Computed values

rhombohedral TlNdSe$_{2}$ (R$\bar{3}$m) (evaluated at temperature T = 300 K) was studied in r²SCAN+rVV10, where its cubic anharmonic force as a percentage of the harmonic force at classical thermal displacements equals 22, its percent of heat-carrying phonon scattering due to four-phonon processes equals 19 and its coherence contribution to lattice thermal conductivity in percent equals 5.
orthorhombic YScS$_{3}$ (Pnma) (evaluated at temperature T = 600 K) was studied in r²SCAN, where its cubic anharmonic force as a percentage of the harmonic force at classical thermal displacements equals 22, its percent of heat-carrying phonon scattering due to four-phonon processes equals 15 and its coherence contribution to lattice thermal conductivity in percent equals 31.
rhombohedral Eu$_{2}$BN$_{2}$Br (R$\bar{3}$m) (evaluated at temperature T = 300 K) was studied in r²SCAN, where its cubic anharmonic force as a percentage of the harmonic force at classical thermal displacements equals 19, its percent of heat-carrying phonon scattering due to four-phonon processes equals 25 and its coherence contribution to lattice thermal conductivity in percent equals 2.
Within r²SCAN, scheelite-type barium tungstate (I4$_{1}$/a) (evaluated at temperature T = 600 K) is found to have a cubic anharmonic force as a percentage of the harmonic force at classical thermal displacements of 21, a percent of heat-carrying phonon scattering due to four-phonon processes of 17 and a coherence contribution to lattice thermal conductivity in percent of 23.
Within r²SCAN, cubic Cd$_{3}$BeS$_{4}$ (P$\bar{4}$3m) (evaluated at temperature T = 600 K) is found to have a cubic anharmonic force as a percentage of the harmonic force at classical thermal displacements of 29, a percent of heat-carrying phonon scattering due to four-phonon processes of 24 and a coherence contribution to lattice thermal conductivity in percent of 5.
monoclinic ZrAsO$_{4}$ (Cm) (evaluated at temperature T = 600 K) was studied in r²SCAN, where its cubic anharmonic force as a percentage of the harmonic force at classical thermal displacements equals 21, its percent of heat-carrying phonon scattering due to four-phonon processes equals 25 and its coherence contribution to lattice thermal conductivity in percent equals 24.
NiSeO3·2H2O (P21/c) (at 300 K) was studied in r²SCAN+U, where its cubic anharmonic force as a percentage of the harmonic force at classical thermal displacements equals 18.
Within r²SCAN, triclinic Ba$_{2}$Cu$_{7}$(AsO$_{4}$)$_{6}$ (P$\bar{1}$) (evaluated at temperature T = 600 K) is found to have a cubic anharmonic force as a percentage of the harmonic force at classical thermal displacements of 23, a percent of heat-carrying phonon scattering due to four-phonon processes of 22 and a coherence contribution to lattice thermal conductivity in percent of 48.